Simulation summary

With r2SCAN meta-GGA, we obtain for Ga3CoCa (C2/m, #12) an elastic constant (C46) of 5.7 GPa.